Computed values

Sr$_3$WO$_6$ (space group P2$_1$/c, monoclinic), holes / HSE06 + spin-orbit coupling (remark: The holes are so heavy that they may hop rather than move in bands, which the calculation assumes) / Seebeck coefficient at 300 K (doping 1e+18 per cm³): 774 μV/K / Seebeck coefficient at 300 K (doping 1e+19 per cm³): 576 μV/K / Seebeck coefficient at 300 K (doping 1e+20 per cm³): 377 μV/K / Seebeck coefficient at 300 K (doping 1e+21 per cm³): 178 μV/K
Sr$_3$HgBr$_8$ (space group R-3m, rhombohedral) / r²SCAN+rVV10 / mean electron effective mass: 0.46 electron masses
Cu2SiSe3 (space group Cc), interstitial Si, in the growth that favours it most / r²SCAN with HSE06 band edges (remark: further charges may be stable) / formation energy with Fermi level at valence band top (charge +2): 2.08 eV / formation energy with Fermi level at valence band top (charge +1): 2.65 eV / formation energy with Fermi level at valence band top (charge 0): 3.11 eV / formation energy with Fermi level at valence band top (charge -1): 4.19 eV / formation energy with Fermi level at valence band top (charge -2): 5.64 eV
ScNiRhPt (space group Pmmm) / r2SCAN / wavelength (dip in reflectance): 620 nm / reflectance (dip in reflectance): 53 %
LiO$_2$ (space group Pbca, orthorhombic) / r2SCAN (remark: the magnetic order is undecided) / largest atomic moment: 0.31 μB / magnetisation: 0.00 T / lead of parallel spins over the best other order: 0.0 meV per magnetic atom
K2CaV2O7 (space group P-1) / r2SCAN / highest polar longitudinal frequency: 983 cm-1
Sr$_6$Sb$_2$ON (space group Fm-3m, cubic) / r²SCAN+rVV10 / elastic constant (C11): 98.2 GPa / elastic constant (C12): 29.6 GPa / elastic constant (C44): 39.1 GPa
C4H8N10O8 (space group P-1) / r²SCAN+D4 / calculated smallest direct gap: 2.921 eV
YHfCo$_{10}$ (space group Pmmm, orthorhombic) / r2SCAN / formation energy: -0.08 eV per atom
Y4SnSbSeS (space group P2/m) / vdW-DF2 / volume: 28.4 Å³ per atom
warwickite MgGaO(BO$_3$) / r2SCAN / hole mass (along c): 1.1 m_e / hole mass (along b): 4.0 m_e / hole mass (along a): 32 m_e
BaZrN2 (space group P4/nmm) / r2SCAN / strongest Raman line: 713 cm-1 / strongest Raman line percent of area: 29 / strongest Raman line efficiency: 840 ×10⁻⁹ per cm per sr / total Raman efficiency: 2900 ×10⁻⁹ per cm per sr / mean electronic permittivity: 6.76
w-AlN, C atom occupying a N lattice site paired with a Ti atom occupying an Al lattice site / PBE0 (remark: C_N–Ti_Al(+4) may not be converged) / binding energy (positive if they attract) (C_N(+3) + Ti_Al(+1) → C_N–Ti_Al(+4)): -0.82 eV
TaMoAsSb (space group Imm2) / optPBE-vdW / density of states within about 0.2 eV of the Fermi level: 0.457 states/eV per atom / mean Fermi velocity: 3.723 10⁵ m/s
In$_3$GaAsSb$_3$ (space group R3m, rhombohedral), (11-20) slab, 4.5 Å thick layer / HSE06 / surface ionization energy: 5.26 eV
Cs$_2$AgRhCl$_6$ (space group P-3m1, trigonal) / r2SCAN (remark: without LO-TO splitting) / highest zone-center phonon frequency: 298 cm⁻¹
CsZnAs (space group C2/m, monoclinic), (010) slab, 10.4 Å thick layer / TM / surface ionization energy: 3.31 eV
HgCd$_2$S$_3$ (space group Fdd2, orthorhombic) / r²SCANh / formation energy: -0.64 eV per atom
C$_{20}$H$_{32}$Cl$_2$CuN$_4$O$_{12}$ (space group P-1, triclinic) / r²SCAN+rVV10 / effective density of valence states at 300 K: 5.2e+20 per cm³ / distance to the next valence band of its spin: 0.08 eV / distance to the valence top of the other spin: 0.12 eV
Cs3La3UTe8 (space group R-3m) / r²SCAN+rVV10 / site moments (U): 2.16 μB
CuAlSeS (space group Cc, monoclinic), (11-1) slab, top layer S, then Al, from the bulk band edges / HSE06 / surface electron affinity: 3.43 eV
Fm-3m SrF2(110) on Pnma SrV2O6(001) / r²SCAN+rVV10 with HSE06 band edges / valence offset (film less substrate): -1.75 eV / conduction offset (film less substrate): 3.12 eV
Ni$_2$IrSi (space group P4/mmm, tetragonal) / r2SCAN / field gradient's asymmetry (Ni): 0.99 / quadrupole coupling size (Ni): 7.90 MHz / highest NQR line (Ni): 4.55 MHz / field gradient Vzz (Si): 2.13 ×10²¹ V/m² / field gradient's asymmetry (Si): 0.00
PrNi$_4$Cd (space group F-43m, cubic) / r2SCAN / absorption of a small sphere in water (400 to 700 nm): 19 μm²/μm³ / absorption of a small sphere in water (700 to 1350 nm): 4.0 μm²/μm³
YTiNbO$_6$ (space group P2$_1$/c, monoclinic) / r²SCAN+U / shear modulus: 80 GPa / Young's modulus: 206 GPa
film of monoclinic MgMoO$_4$(110) on InSe(0001) (P6$_3$/mmc) / r²SCAN+rVV10 / work of separation: 0.253 J/m² / shortest distance across: 3.19 Å / interface dipole: 0.0703 eV
Lu$_2$O$_3$ (space group Ia-3, cubic), conduction electrons / HSE06 + spin-orbit coupling / Seebeck coefficient at 900 K (doping 1e+18 per cm³): -529 μV/K / Seebeck coefficient at 900 K (doping 1e+19 per cm³): -333 μV/K / Seebeck coefficient at 900 K (doping 1e+20 per cm³): -152 μV/K
Mg2AgGa9 (space group P4/mmm) / r2SCAN / mean Bader basin volume (Mg): 6.3 Å³ / mean Bader basin volume (Ag): 18.4 Å³ / mean Bader basin volume (Ga): 20.2 Å³
ZnC$_6$H$_2$O$_4$N$_2$·2H$_2$O (space group P-1, triclinic), small hole polaron / r²SCAN+rVV10 / trapping energy: 0.34 eV / level above valence band: 1.14 eV / distortion energy: 0.80 eV / hopping barrier: 0.08 eV
TiMn$_2$Ga$_5$ (space group I4/mmm, tetragonal) / r2SCAN (remark: metallic, and in good metals electrons carry most of the heat) / bulk over shear modulus: 1.33 / longitudinal sound speed: 5.18 km/s / transverse sound speed: 3.18 km/s / mean sound speed: 3.51 km/s / Debye temperature: 428 K / minimum lattice thermal conductivity: 1.1 W/(m K)
Ca$_5$Cu$_2$Cd (space group I4/mcm, tetragonal) / r2SCAN / elastic constant (C11): 46.9 GPa / elastic constant (C12): 25.1 GPa / elastic constant (C13): 22.7 GPa / elastic constant (C33): 43.0 GPa / elastic constant (C44): 17.2 GPa / elastic constant (C66): 18.2 GPa
NiB$_{32}$As$_{32}$ (space group P-43m, cubic) / HSE06 / calculated band gap with spin-orbit coupling: 1.66 eV